r²SCAN run on rhombohedral Ir2Pt3 (R-3m, No. 166) finished: shear elastic modulus = 104 GPa, Young's modulus of elasticity = 279 GPa
r²SCAN run on cubic Zr3VPd4Pb4 (P-43m, No. 215) finished: shear elastic modulus = 43 GPa, Young's modulus of elasticity = 115 GPa
r²SCAN run on Co2CrGa (Fm-3m) finished: shear elastic modulus = 93.9 GPa, Young's modulus of elasticity = 246 GPa, Poisson's ratio σ = 0.31, calculated density = 8.71 g/cc, inverse volume compressibility = 217 GPa, A^U = 2.6
r²SCAN run on orthorhombic Cs4Mg3Br4Cl6 (Cmce, No. 64) finished: shear elastic modulus = 9 GPa, Young's modulus of elasticity = 23 GPa